When MoCl5 (monoclinic, C2/m) is measured, the density is 2.928 g/cm³. r²SCAN+U+rVV10 predicts that MoCl₅ (Pnna) has a calculated density of 3.06 g cm⁻³ and an energy relative to the most stable decomposition products of 19 meV per atom.

r2SCAN meta-GGA predicts that Cd₂Ti₃ (I4/mmm) has a calculated density of 6.62 g cm⁻³, an energy relative to the most stable decomposition products of 38 meV per atom, an E_coh per atom of 3.28 eV atom⁻¹ and a density of states at the Fermi level of 0.75 per eV per atom.

r²SCAN+rVV10 gives ordered Mg₀.₅Cd₀.₅Se (R3m) a calculated density of 4.50 g cm⁻³, an energy relative to the most stable decomposition products of 15 meV per atom and an E_coh per atom of 3.22 eV atom⁻¹.

DFT (PBEsol) predicts that GeCoSi (F-43m) has a calculated density of 6.556 g cm⁻³, a nearest-neighbor distance averaged over all atoms of 2.359 Å, a lattice parameter a of 5.448 Å and an avg. NN distance at the Ge site (4 neighbors) of 2.359 Å.

r²SCAN+rVV10 predicts that GdFeN₆H₁₂ (R3̄) has a calculated density of 3.21 g cm⁻³ and an E_coh per atom of 3.72 eV atom⁻¹.

r2SCAN meta-GGA predicts that Cu4ZnFeGe2S8 (Amm2) has a calculated density of 4.37 g cm⁻³, an energy relative to the most stable decomposition products of 2 meV per atom and an E_coh per atom of 3.84 eV atom⁻¹.

r²SCAN+D4 gives P₈O₁₇ (P1) a calculated density of 2.55 g cm⁻³ and an energy relative to the most stable decomposition products of 74 meV per atom.

DFT (PBE) predicts that Ca2ZnN2 (I4/mmm) has a calculated density of 3.54 g cm⁻³, an energy relative to the most stable decomposition products of -129 meV per atom and an E_coh per atom of 3.80 eV atom⁻¹.